## lithium iron nitride [Ibam, No. 72]
PBE results
cell volume V (24 atoms): 212.4 Å³
volume per atom: 8.852 Å³

## FKO2Tc [I4_1/amd, No. 141]
r2SCAN+rVV10 results
volume of the unit cell: 581.2 Å³
number of atoms in the cell: 40

## aluminum tantalate [Cmmm, No. 65]
PBEsol results
cell volume (Z = 2): 124.2 Å³

## Ni5Pd2Pt [Cmmm, No. 65]
EAM (force field) results
conventional cell volume (Z = 2): 197.6 Å³

## SrHfSe3 [Amm2]
HSE06 results
conventional cell volume (10 atoms): 283.3 Å³
volume per atom: 28.33 Å³

## Sr2CuWO6 [C2/m]
r2SCAN results
cell volume V: 250.4 Å³
number of formula units Z: 2
volume per atom: 12.52 Å³

## inverse spinel CuFe2O4 [Imma]
PBE+U results
unit-cell volume (Z = 4): 306.9 Å³

## As3CsGa4Se2 [P-4m2, No. 115]
r2SCAN+rVV10 results
conventional cell volume: 252.0 Å³
number of atoms in the cell: 10
volume per atom: 25.20 Å³

## Y2O3 [C2/m]
HISS results
cell volume V (10 atoms): 133.7 Å³

## MnNiPtZn [I-4m2, No. 119]
r2SCAN results
cell volume V: 105.7 Å³
number of atoms in the cell: 8

## InScSe3Zn [Cmcm, No. 63]
AM05 results
volume of the conventional unit cell (24 atoms): 574.1 Å³
volume per atom: 23.92 Å³

## NaGaS2 [I-42d]
PET-OMat-S (machine-learned potential) results
unit cell volume (16 atoms): 379.0 Å³

## Sn2OH2 [C2/m]
rev-vdW-DF2 results
unit cell volume: 338.3 Å³
number of formula units Z: 4
volume per atom: 16.91 Å³

## C3NbTa2 [P-3m1, No. 164]
r2SCAN results
unit cell volume: 66.94 Å³
number of formula units Z: 1

## Sn3Ge3S4Te2 [Cm]
PET-OMat-S (machine-learned potential) results
unit-cell volume: 631.6 Å³
number of atoms in the cell: 24

## Cr3O28P8VZn4 [P1, No. 1]
r2SCAN+U results
cell volume: 493.2 Å³
number of atoms in the cell: 44
volume per atom: 11.21 Å³

## NaTlAu2I4 [I222]
PET-OMAD-S (machine-learned potential) results
remark: doubtful: it relaxed to a cell whose proportions differ from the given one's by over 8%
volume of the unit cell (Z = 2): 563.8 Å³

## Na2SrTa2Te7 [I4/mmm, No. 139]
PBE results
volume of the conventional unit cell (Z = 2): 854.4 Å³

## Sc2Ir5Sn [Pbam]
r2SCAN results
cell volume V: 252.2 Å³
number of formula units Z: 2

## Pb6SeTe5 [P2/m, No. 10]
r2SCAN results
cell volume: 407.5 Å³
number of atoms in the cell: 12

## Ba2MgBr6 [P-3m1]
PBE results
volume of the conventional unit cell (9 atoms): 317.3 Å³

## Ba2ZrS4 [I4/mmm]
r2SCAN results
unit cell volume: 394.7 Å³
number of formula units Z: 2

## As3Ga7P2Sb2 [R3m, No. 160]
r2SCAN results
unit cell volume (hexagonal axes, 42 atoms): 995.0 Å³
volume per atom: 23.69 Å³

## Ba3HfS9Sn2 [Cmmm, No. 65]
PET-OMat-S (machine-learned potential) results
cell volume: 778.5 Å³
number of atoms in the cell: 30
volume per atom: 25.95 Å³